P4/nmm AgLaOS(001) on Cm B4C(010) by r2SCAN+rVV10 => shortest nearest-neighbour distance across the interface 1.87 Å
tetragonal Ta2B(101) grown on monoclinic NbAs2(001) by r2SCAN+rVV10 => shortest nearest-neighbour distance across the interface 2.30 Å, work function difference (Ta2B minus NbAs2) -0.357 eV
TiSi2(001) (Cmcm) grown on tetragonal AgAlSe2(110) by r2SCAN+rVV10 => shortest nearest-neighbour distance across the interface 2.29 Å, interface dipole barrier -0.01 eV
cubic PtAs2(100) grown on tetragonal PbTiO3(210) by r2SCAN+rVV10 => shortest nearest-neighbour distance across the interface 1.81 Å
orthorhombic TiSi(001) grown on hexagonal MnTe(11-20) by r2SCAN+rVV10 => shortest nearest-neighbour distance across the interface 2.61 Å, interface dipole barrier -0.64 eV
cubic AuZn(110) grown on cubic IrAs3(110) by r2SCAN+rVV10 => shortest nearest-neighbour distance across the interface 2.51 Å, interface dipole barrier 0.46 eV
tetragonal TaRu(101) grown on tetragonal ZnSnSb2(110) by r2SCAN+rVV10 => shortest nearest-neighbour distance across the interface 2.59 Å, interface dipole barrier 0.14 eV
Pm-3m FeCo(110) on R-3m BaGeF6(01-12) by r2SCAN+rVV10 => shortest nearest-neighbour distance across the interface 2.07 Å, interface dipole barrier 1.02 eV
P6/mmm HfB2(10-11) on P63mc BeO(11-20) by r2SCAN+rVV10 => shortest nearest-neighbour distance across the interface 1.71 Å, interface dipole barrier 0.73 eV
cubic LaMg2(100) grown on cubic MgO(100) by r2SCAN+rVV10 => shortest nearest-neighbour distance across the interface 2.05 Å, interface dipole barrier 1.39 eV
trigonal SiO2(10-10) grown on rhombohedral Al2O3(01-12) by r2SCAN+rVV10 => shortest nearest-neighbour distance across the interface 1.64 Å
P6/mmm HfB2(0001) on P-3m1 SrMg2Bi2(0001) by r2SCAN+rVV10 => shortest nearest-neighbour distance across the interface 2.98 Å, interface dipole barrier 2.11 eV
cubic Pt(111) grown on rhombohedral Sb2TeSe2(0001) by r2SCAN+rVV10 => shortest nearest-neighbour distance across the interface 2.58 Å
cubic Al(100) grown on orthorhombic SiSe2(010) by r2SCAN+rVV10 => shortest nearest-neighbour distance across the interface 3.32 Å, interface dipole barrier 0.19 eV
hexagonal Ti(10-11) grown on tetragonal MgGeP2(100) by r2SCAN+rVV10 => shortest nearest-neighbour distance across the interface 2.37 Å, interface dipole barrier -0.664 eV
Fm-3m ThN(100) on I-4 BAsO4(100) by r2SCAN+rVV10 => shortest nearest-neighbour distance across the interface 2.29 Å, interface dipole barrier -3.33 eV
Cmcm ZrSi2(010) on P-31m PbSb2O6(10-12) by r2SCAN+rVV10 => shortest nearest-neighbour distance across the interface 2.04 Å, interface dipole barrier -0.22 eV
R32 Ni3S2(21-31) on Fddd RuAl2(001) by r2SCAN+rVV10 => shortest nearest-neighbour distance across the interface 2.29 Å, interface dipole barrier 0.851 eV
cubic Al(100) grown on cubic Rb2Se(111), lattice match 2 by r2SCAN+rVV10 => shortest nearest-neighbour distance across the interface 3.66 Å, interface dipole barrier 1.28 eV
tetragonal NbIr(100) grown on cubic BP(110) by r2SCAN+rVV10 => shortest nearest-neighbour distance across the interface 2.01 Å, interface dipole barrier -0.88 eV
Pm-3n V3Si(100) on Fm-3m PbSe(100) by r2SCAN+rVV10 => shortest nearest-neighbour distance across the interface 2.40 Å
P6/mmm YSi2(10-10) on Fm-3m NiO(100) by r2SCAN+rVV10 => shortest nearest-neighbour distance across the interface 1.84 Å, interface dipole barrier 1.39 eV
hexagonal Ti(10-10) grown on rhombohedral CuRhO2(01-12) by r2SCAN+rVV10 => shortest nearest-neighbour distance across the interface 1.86 Å, interface dipole barrier -0.433 eV
cubic PrPt2(111) grown on InSe(0001) (P63/mmc) by r2SCAN+rVV10 => shortest nearest-neighbour distance across the interface 2.46 Å, interface dipole barrier -2.53 eV